Calculated properties

Formula	Space group	System	Functional	Remark	Result
NaLiBa₂Br₆	P2₁/c	-	r²SCAN+rVV10	-	field gradient Vzz (Na) 0.47 ×10²¹ V/m²; field gradient's asymmetry (Na) 0.62; quadrupole coupling size (Na) 1.19 MHz; highest NQR line (Na) 0.635 MHz; field gradient Vzz (Li) -0.062 ×10²¹ V/m²; field gradient's asymmetry (Li) 0.89
Ti₃TeO₈	P1	-	DFT-HSE06	-	electronic permittivity 3.32; refractive index 1.82; birefringence 0.206; reflectance below the gap 0.085; electronic polarisability 22.7 Å³ per formula unit
LiTlPbO₄	Imma	-	DFT-HSE06	-	theoretical least direct gap 1.96 eV; theoretical band gap with spin-orbit coupling 1.96 eV; theoretical least direct gap with spin-orbit coupling 1.96 eV
Au₁₂In₅Ga₂	C2/m	-	DFT-r2SCAN	-	nearest neighbours (Au–Ga) 2.64 Å; nearest neighbours (Au–In) 2.75 Å
ordered In₀.₇₅Al₀.₂₅N	Cm	electrons	HSE06+SOC	-	Seebeck coefficient at 600 K (doping 1e+18 per cm³) -338 μV/K; Seebeck coefficient at 600 K (doping 1e+19 per cm³) -158 μV/K; Seebeck coefficient at 600 K (doping 1e+20 per cm³) -49 μV/K
amorphous Al64Zn36 oxide	-	-	r²SCAN+rVV10	a learned potential made the glass	density 3.836 g/cm³; Young's modulus 115.505 GPa; mean coordination of the cations 4.271; mean bond length 1.855 Å; formation energy -2.702 eV/atom
Ca2AuGa5	Cmcm	-	DFT-r2SCAN	-	unscreened plasma energy of free electrons 3.85 eV; least unscreened plasma energy over polarisations 2.90 eV; lowest plasmon 12.72 eV; plasmonic quality −ε1/ε2 at 633 nm 0.24; sunlight absorbed by an opaque piece 37 %; daylight through a 10 nm film 18 %
TbNiGe₃	Cmmm	-	DFT-r2SCAN	-	plasma energy 4.2 eV; root mean square Fermi speed 0.70 ×10⁶ m/s; states of both spins at Fermi level 0.24 per eV per atom; electron phonon coupling lambda 0.44; transport electron phonon coupling 0.44; phonon energy below which half of the transport coupling lies 13 meV
KLiSrBr₄	P2₁/m	-	r²SCAN+rVV10	-	energy above hull 39 meV/atom; cohesive energy 3.56 eV/atom; density 3.52 g/cm³
La₂CoNiSn₄	Amm2	-	DFT-r2SCAN	-	formation energy -0.6 eV/atom
Ba₂CuMgMo₂F₁₄	C2/c	-	r²SCAN+U shifted to the HSE06 gap	-	theoretical onset above band gap 0.01 eV; onset of direct absorption at 10 per μm 2.47 eV; direct absorption at 589 nm 0.00 per μm; efficiency of an ideal solar cell 0.5 μm thick by direct absorption 8.2 %
ordered ZnSe₀.₅S₀.₅	P-4m2	Se vacancy, under the most favorable growth conditions for the defect	r²SCAN with HSE06 band edges	further charges may be stable	formation energy with Fermi level at valence band top (charge +2) -0.69 eV; formation energy with Fermi level at valence band top (charge +1) 1.04 eV; formation energy with Fermi level at valence band top (charge 0) 2.05 eV; formation energy with Fermi level at valence band top (charge -1) 4.45 eV; formation energy with Fermi level at valence band top (charge -2) 6.76 eV